Computed values

crystal	symmetry	system	theory	remark	result
monoclinic ZrO2	P21/c	Ge on Zr's site next to Mg on Zr's site	hybrid DFT (HSE06)	the host may rearrange around Ge_Zr–Mg_Zr(0); shallow levels aren't counted	maximum stable defect charge q 0 e
B4 ZnO	-	vacancy-Mg pair (V_O–Mg_Zn)	hybrid DFT (HSE06)	shallow levels aren't counted	maximum stable defect charge q 2 e; minimum stable defect charge q 0 e